Simulation summary

- orthorhombic Hf3Cu4Si4 (Immm, orthorhombic): PET-OMAD-S (machine-learned potential) cell volume V (22 atoms) 315.6 Å³, volume per atom 14.35 Å³
- monoclinic Ge3C2 (Cm, monoclinic): DFT-LDA cell volume V 268.8 Å³, number of atoms in the cell 20, volume per atom 13.44 Å³
- hexagonal LuCo2B (P6222, hexagonal): DFT (PBE) cell volume V 152.6 Å³, number of atoms in the cell 12
- tetragonal Rb2VBr4Cl2 (I4/mmm, tetragonal): r2SCAN+rVV10 cell volume V (Z = 2) 527.4 Å³